Calculated properties

Task: estimate the PBEsol+DMFT result for CoRh3Bi4P4 [P1] ((100) in-plane biaxial strain of -3%).
Answer: linear specific heat coefficient γ 4.96 mJ/(mol K²)

Task: estimate the PBEsol+DMFT result for alpha-titanium sesquioxide (Ti2O3).
Answer: linear specific heat coefficient γ 7.250 mJ/(mol K²)

Task: estimate the PBEsol+DMFT result for ordered Hf0.5Ti0.5Pd3 [P4/mmm].
Answer: linear specific heat coefficient γ 3.308 mJ/(mol K²)

Task: estimate the PBEsol+DMFT result for Co4Ni [I4/m].
Answer: linear specific heat coefficient γ 77.20 mJ/(mol K²)

Q: What does PBEsol+DMFT give for the RuFe2Al3 (110) surface [P4/mmm] (t_film = 6.2 Å)?
A: The linear specific heat coefficient γ is 74.22 mJ/(mol K²).

Task: estimate the PBEsol+DMFT result for Fe6IrPtAl8 [I4/mmm].
Answer: linear specific heat coefficient γ 70.22 mJ/(mol K²)

Task: estimate the PBEsol+DMFT result for RuCo5 [Cmmm].
Answer: linear specific heat coefficient γ 69.24 mJ/(mol K²)

Q: What does PBEsol+DMFT give for Cr2C (dichromium carbide) [Pnnm]?
A: The linear specific heat coefficient γ is 8.676 mJ/(mol K²).

Task: estimate the PBEsol+DMFT result for Fe9Se8 [Fm-3m].
Answer: linear specific heat coefficient γ 547.1 mJ/(mol K²)

Task: estimate the PBEsol+DMFT result for HfTiSi [P4/nmm].
Answer: linear specific heat coefficient γ 7.401 mJ/(mol K²)

Q: What does PBEsol+DMFT give for Pd2Ni3In3 [P-62m]?
A: The linear specific heat coefficient γ is 12.032 mJ/(mol K²).

Task: estimate the PBEsol+DMFT result for Nb8B3C [C2/m].
Answer: linear specific heat coefficient γ 23.96 mJ/(mol K²)

Task: estimate the PBEsol+DMFT result for Pd2AuSn [Fm-3m].
Answer: linear specific heat coefficient γ 3.364 mJ/(mol K²)

Task: estimate the PBEsol+DMFT result for Hf11ZrFe2Ni2 [Amm2].
Answer: linear specific heat coefficient γ 46.37 mJ/(mol K²)

Task: estimate the PBEsol+DMFT result for TiAl3N4 [Pm-3m] (fixed Al3InN4 cell).
Answer: linear specific heat coefficient γ 5.784 mJ/(mol K²)

Q: What does PBEsol+DMFT give for V2Pt3Zn [P4/mmm] (under uniaxial strain of +0.75% in the [001] direction)?
A: The linear specific heat coefficient γ is 11.736 mJ/(mol K²).